LaTa2O6 (space group Cmmm, orthorhombic) by r²SCAN -> total spin moment 0.00 μB per formula unit